Simulation summary

compound  functional  remark  result
amorphous Si-C (38 at.% C, balance Si, 2.280 g/cm3)  r2SCAN+rVV10  a learned potential made the glass  constant-volume specific heat (harmonic approximation, 100 K) 0.214 J/g·K; constant-volume specific heat (harmonic approximation, 150 K) 0.390 J/g·K; constant-volume specific heat (harmonic approximation, 200 K) 0.541 J/g·K; constant-volume specific heat (harmonic approximation, 250 K) 0.661 J/g·K; constant-volume specific heat (harmonic approximation, 300 K) 0.755 J/g·K; constant-volume specific heat (harmonic approximation, 400 K) 0.882 J/g·K
Co₀.₇₁Nb₀.₁₃B₀.₁₆ glass  DFT-r2SCAN  a learned potential made the glass  constant-volume specific heat (harmonic approximation, 100 K) 0.213 J/g·K; constant-volume specific heat (harmonic approximation, 150 K) 0.297 J/g·K; constant-volume specific heat (harmonic approximation, 200 K) 0.345 J/g·K; constant-volume specific heat (harmonic approximation, 250 K) 0.374 J/g·K; constant-volume specific heat (harmonic approximation, 300 K) 0.393 J/g·K; constant-volume specific heat (harmonic approximation, 400 K) 0.415 J/g·K
amorphous Sn₀.₀₇As₀.₂₅Se₀.₆₈  r2SCAN+rVV10  a learned potential made the glass  constant-volume specific heat (harmonic approximation, 100 K) 0.220 J/g·K; constant-volume specific heat (harmonic approximation, 150 K) 0.259 J/g·K; constant-volume specific heat (harmonic approximation, 200 K) 0.278 J/g·K; constant-volume specific heat (harmonic approximation, 250 K) 0.288 J/g·K; constant-volume specific heat (harmonic approximation, 300 K) 0.294 J/g·K; constant-volume specific heat (harmonic approximation, 400 K) 0.301 J/g·K
Co₀.₈₂B₀.₀₆P₀.₀₅C₀.₀₇ glass  DFT-r2SCAN  a learned potential made the glass  constant-volume specific heat (harmonic approximation, 500 K) 0.463 J/g·K; constant-volume specific heat (harmonic approximation, 600 K) 0.470 J/g·K
amorphous Ti₀.₈₁Hf₀.₁₁Bi₀.₀₈O₁.₉₆  r2SCAN+rVV10  a learned potential made the glass  constant-volume specific heat (harmonic approximation, 500 K) 0.614 J/g·K; constant-volume specific heat (harmonic approximation, 600 K) 0.636 J/g·K
83.7SiO₂-10.5Y₂O₃-5.8Al₂O₃ glass (mol%)  r2SCAN+rVV10  a learned potential made the glass  constant-volume specific heat (harmonic approximation, 500 K) 0.836 J/g·K; constant-volume specific heat (harmonic approximation, 600 K) 0.886 J/g·K
amorphous La₀.₅₃Hf₀.₂₃Zr₀.₁₇Si₀.₀₇O₁.₇₃  r2SCAN+rVV10  a learned potential made the glass  constant-volume specific heat (harmonic approximation, 100 K) 0.157 J/g·K; constant-volume specific heat (harmonic approximation, 150 K) 0.227 J/g·K; constant-volume specific heat (harmonic approximation, 200 K) 0.277 J/g·K; constant-volume specific heat (harmonic approximation, 250 K) 0.313 J/g·K; constant-volume specific heat (harmonic approximation, 300 K) 0.339 J/g·K; constant-volume specific heat (harmonic approximation, 400 K) 0.370 J/g·K
amorphous Ge₀.₂₄As₀.₃Te₀.₂₆S₀.₂  r2SCAN+rVV10  a learned potential made the glass  constant-volume specific heat (harmonic approximation, 100 K) 0.210 J/g·K; constant-volume specific heat (harmonic approximation, 150 K) 0.253 J/g·K; constant-volume specific heat (harmonic approximation, 200 K) 0.275 J/g·K; constant-volume specific heat (harmonic approximation, 250 K) 0.287 J/g·K; constant-volume specific heat (harmonic approximation, 300 K) 0.295 J/g·K; constant-volume specific heat (harmonic approximation, 400 K) 0.303 J/g·K